First-principles data

r2SCAN meta-GGA predicts that AlCr₄Se₈ (aluminum chromium selenide) (F4̄3m, no. 216) (T/K = 600) (remark: metallic, and in good metals electrons carry most of the heat; the lattice part leaves out scattering by electrons, so may be too high) has a lattice thermal conductivity of 3.0 W/(m K), an isotopically pure lattice thermal conductivity of 3.0 W/(m K), a lattice thermal conductivity in 100 nm grains of 2.0 W/(m K), a lattice thermal diffusivity of 1.6 mm²/s, an isochoric heat capacity of 1.87 MJ/(m³ K) and a heat capacity weighted anharmonic linewidth percent of frequency of 1.9.

r²SCAN+rVV10 gives Y₆Sb₅Te (C2/m, no. 12) a reflectance (450 nm) of 38 %, a reflectance (550 nm) of 39 %, a reflectance (633 nm) of 39 % and a reflectance (650 nm) of 38 %.

HSE06 hybrid DFT predicts that AlGa3N3As (Cm) has a density of states within about 0.4 eV of the Fermi level of 0.035 states/eV per atom and an energy of mixing from Ga4N3As and Al4N3As in the Cm structure of -4.804 meV/atom.

r²SCAN+rVV10 gives C6H18I2N2Pd (C2/m) a mean electron mass of 0.57 electron masses.

r2SCAN meta-GGA predicts that intermetallic Ti₅NiPd₄ (P4/mmm, no. 123) has a net moment of 0.09 μB per atom.

r2SCAN meta-GGA predicts that Heusler Ni₂FeAl has a permittivity at 633 nm (ε1) of 4.2 and a permittivity at 633 nm (ε2) of 20.

HSEsol+SOC gives a (100) slab of Sr₂BeP₂ (strontium beryllium phosphide) (Cmc2₁, no. 36) (t_film = 3.9 Å) a surface ionization energy of 4.60 eV.

HSE06 hybrid DFT predicts that Li₂MnSiSe₄ (I4̄2m, no. 121) ((001) plane strained biaxially by +1.5%) has a largest spin moment on one atom of 4.522 μB, an energy relative to the unstrained cell of 2.022 meV/atom and a mean in-plane stress, positive in tension of 0.915 GPa.

r2SCAN meta-GGA predicts that Li2PbSiS4 (I-42m) has a volume of 20.4 Å³ per atom.

r²SCAN+rVV10 predicts that Pm3̄m ScPt(111)/P3̄m1 CaMg₂Sb₂(0001) (remark: this method failed a lab check: work of separation) has a work of separation of 1.99 J/m².

r2SCAN meta-GGA gives KSbF₄ (Pmmn, no. 59) a highest polar longitudinal frequency of 569 cm-1.

r²SCAN+rVV10 with HSE06 band edges predicts that Li_Be in BeCdSn₂As₄ (beryllium cadmium tin arsenide) (I4̄, no. 82) (at the defect's most favorable μ limit) has a formation energy with Fermi level at valence band top (charge 0) of 0.71 eV and a formation energy with Fermi level at valence band top (charge -1) of 0.74 eV.

r2SCAN meta-GGA gives NdCo₂B₂ (neodymium cobalt boride) (I4/mmm, no. 139) a wavelength (dip in reflectance) of 400 nm and a reflectance (dip in reflectance) of 34 %.

r²SCAN with HSE06 band edges gives Y vacancy in YP5 (P21/m) (in the growth that favours it most) (remark: further charges may be stable) a formation energy with Fermi level in mid gap of 3.59 eV.

r2SCAN meta-GGA gives CoRhGe (cobalt rhodium germanide) (P4/nmm, no. 129) a bulk modulus of 197 GPa.

r²SCAN+rVV10 predicts that double perovskite Cs₂NaYBr₆ has a field gradient Vzz (Cs) of 0.00 ×10²¹ V/m², a field gradient Vzz (Na) of 0.00 ×10²¹ V/m², a field gradient Vzz (Y) of 0.00 ×10²¹ V/m², a field gradient Vzz (Br) of 8.04 ×10²¹ V/m², a field gradient's asymmetry (Br) of 0.00 and a quadrupole coupling size (Br) of 60.0 MHz.

r2SCAN meta-GGA gives Cu₂TeSeS₂ (Cmc2₁, no. 36) a mean Bader charge (Cu) of 0.54 e, a mean Bader charge (Te) of 0.87 e, a mean Bader charge (Se) of -0.53 e and a mean Bader charge (S) of -0.71 e.

r²SCAN+rVV10 predicts that Ca3AlAs3 (Pnma) has a work of adhesion to Ag(001) by r2SCAN+rVV10 of 0.92 J/m², an energy of the interface with Ag(001) by r2SCAN+rVV10 of 1.12 J/m² and a wetting ratio with Ag(001) by r2SCAN+rVV10 of 0.36.

r²SCAN+rVV10 predicts that Cs₂KBi₂Br₉ (cesium potassium bismuth bromide) (P3̄m1, no. 164) has an electron density of states mass of 0.43 m_e, an effective density of conduction states at 300 K of 7e+18 per cm³, a distance to the next conduction band of 0.49 eV, a hole mass of 1.3 m_e, a hole density of states mass of 3.6 m_e and an effective density of valence states at 300 K of 1.7e+20 per cm³.

r2SCAN meta-GGA predicts that the (213) surface of MgCu2Si2 (I4/mmm) has a work function of 4.39 eV.

HSE06 hybrid DFT gives Nb₂S (niobium sulfide) (P4/nmm, no. 129) a calculated band gap of 0.00 eV.

DFT (PBEsol) gives HfO2 (Pca21) (+2.25% shear strain between [010] and [001]) an energy relative to the unstrained cell of 1.612 meV/atom and a shear stress of 2.058 GPa.

r2SCAN meta-GGA gives Sr₃(AsO₄)₂ (tristrontium diarsenate) (R3̄m, no. 166) a calculated least direct gap of 5.10 eV.

r2SCAN meta-GGA gives Sr₅NpN₅ (strontium neptunium nitride) (C2, no. 5) a calculated band gap of 1.14 eV.